First-principles data

Q: What does r2SCAN give for HfCu2Au8 (space group C2/m)?
A: The V/N is 16.7 Å3/atom.

Task: estimate the HSE06 result for Hf3Ti2In (space group Cmmm).
Answer: bulk modulus K 107 GPa

Task: estimate the HSE06 + spin-orbit coupling result for valence-band holes in ordered MgTe0.5S0.5 (space group R3m).
Answer: thermopower S with 1e+18 carriers/cm³ at 300 K 490 μV K⁻¹, thermopower S with 1e+19 carriers/cm³ at 300 K 294 μV K⁻¹, thermopower S with 1e+20 carriers/cm³ at 300 K 111 μV K⁻¹ and thermopower S with 1e+21 carriers/cm³ at 300 K 17 μV K⁻¹

Task: estimate the r2SCAN+rVV10 result for the AgZnInSe3(010) surface (space group Cm).
Answer: specific surface energy 0.46 J/m²

Q: What does PBEsol give for B5PAs3Sb (space group R3m) (+2% biaxial strain in the (10-10) plane)?
A: The energy relative to the unstrained structure is 11.36 meV/atom and the average in-plane stress (σxx + σyy)/2 (tensile > 0) is 6.311 GPa.

Q: What does r2SCAN give for Hf2ZrPd2 (space group P4/mbm)?
A: The formation energy per atom is -0.51 eV atom⁻¹.

Task: estimate the r2SCAN with HSE06 band edges result for largely disordered Tl3Ir on a-ZrO2, with 2 O/nm² at the interface (remark: a learned potential made the glass; doubtful).
Answer: Schottky barrier height for holes 3.345 eV

Task: estimate the HSE06 result for v_O in a-Si4N2O5 (mean over sites) (remark: this method failed its lab check in oxides; a learned potential made the glass; HSE06 spreads holes too much in silica).
Answer: (2+/1+) thermodynamic transition level above the valence band edge 1.14 eV, (2+/1+) thermodynamic transition level below the conduction band edge 4.31 eV, (1+/0) thermodynamic transition level above the valence band edge 0.30 eV, (1+/0) thermodynamic transition level below the conduction band edge 5.15 eV, (0/1-) thermodynamic transition level above the valence band edge 4.75 eV and (0/1-) thermodynamic transition level below the conduction band edge 0.70 eV

Task: estimate the r2SCAN result for Mg2NiIn (space group P6_3/mmc).
Answer: volume-normalized absorption cross section of a small nanosphere in water (400–700 nm) 13 μm²/μm³ and volume-normalized absorption cross section of a small nanosphere in water (700–1350 nm) 5.2 μm²/μm³

Task: estimate the r2SCAN result for Y2Pt3AgAl4 (space group P-4m2).
Answer: volume-normalized absorption cross section of a small nanosphere in water (400–700 nm) 30 μm²/μm³ and volume-normalized absorption cross section of a small nanosphere in water (700–1350 nm) 4.8 μm²/μm³

Task: estimate the r2SCAN result for BaCa2Zn4 (space group Immm).
Answer: bulk modulus K 32 GPa

Task: estimate the r2SCAN+U result for rhombohedral lanthanum nickel manganite (space group R-3) (at 600 K).
Answer: median heat-carrier MFP 1.0 nm, median vg of heat-carrying phonons 2.2 km/s and median relaxation time of heat-carrying phonons 0.53 ps